Computed values

r²SCAN run on CsB9H14 (cesium tetradecahydrononaborate) (P-1) finished: elastic shear modulus = 3.6 GPa, elastic modulus (E) = 9.4 GPa, negative ratio of transverse to axial strain = 0.32, ρ = 1.68 g/cm³, inverse volume compressibility = 8.0 GPa, elastic anisotropy index Aᵁ = 4.7
r²SCAN run on GaCu2SrF8 (P-1) finished: elastic shear modulus = 17.7 GPa, elastic modulus (E) = 47.1 GPa, negative ratio of transverse to axial strain = 0.33, ρ = 4.53 g/cm³, inverse volume compressibility = 41.5 GPa, elastic anisotropy index Aᵁ = 4.6
r²SCAN run on Ta2NaCN2 (P-3m1) finished: elastic shear modulus = 115 GPa, elastic modulus (E) = 287 GPa
r2SCAN+rVV10 run on SiP (silicon phosphide) (C2/m) finished: elastic shear modulus = 25.0 GPa, elastic modulus (E) = 60.4 GPa, negative ratio of transverse to axial strain = 0.21, ρ = 2.37 g/cm³, inverse volume compressibility = 21.5 GPa, elastic anisotropy index Aᵁ = 6.6 [lab value: SiP (Cmc21): density = 2.4 g/cm³ (powder)]
r²SCAN run on Zn2MgCs2Te4 (Ibam) finished: elastic shear modulus = 11 GPa, elastic modulus (E) = 27 GPa
r²SCAN run on ErS (erbium monosulfide) (Fm-3m) finished: elastic shear modulus = 50.5 GPa, elastic modulus (E) = 131 GPa, negative ratio of transverse to axial strain = 0.30, ρ = 8.23 g/cm³, inverse volume compressibility = 110 GPa, elastic anisotropy index Aᵁ = 3.5 [lab value: density = 8.38 g/cm³, bulk modulus = 101.5 GPa (static compression)]
r²SCAN run on HfNi5 (F-43m) finished: elastic shear modulus = 101 GPa, elastic modulus (E) = 260 GPa, negative ratio of transverse to axial strain = 0.29, ρ = 10.8 g/cm³, inverse volume compressibility = 205 GPa, elastic anisotropy index Aᵁ = 0.06
r²SCAN run on PtBiS (P213) finished: elastic shear modulus = 36 GPa, elastic modulus (E) = 96 GPa
r2SCAN+rVV10 run on Sc2Te3 (scandium(III) telluride) (Fddd) finished: elastic shear modulus = 28.0 GPa, elastic modulus (E) = 68.6 GPa, negative ratio of transverse to axial strain = 0.22, ρ = 5.29 g/cm³, inverse volume compressibility = 41.5 GPa, elastic anisotropy index Aᵁ = 0.13 [lab value: Sc2Te3 (Sc2Te3 type, rhombohedral, R-3m): density = 5.26 g/cm³ (298 K)]
r²SCAN run on Sn3InLa4 (Pmm2) finished: elastic shear modulus = 29.7 GPa, elastic modulus (E) = 75.8 GPa, negative ratio of transverse to axial strain = 0.28, ρ = 6.56 g/cm³, inverse volume compressibility = 56.6 GPa, elastic anisotropy index Aᵁ = 1.2
r2SCAN+rVV10 run on La4TlTe3 (I4/mmm) finished: elastic shear modulus = 29 GPa, elastic modulus (E) = 74 GPa
r2SCAN+U+rVV10 run on CoCu2Br4 (I-42m) finished: elastic shear modulus = 11.5 GPa, elastic modulus (E) = 30.4 GPa, negative ratio of transverse to axial strain = 0.33, ρ = 4.92 g/cm³, inverse volume compressibility = 29.3 GPa, elastic anisotropy index Aᵁ = 1.4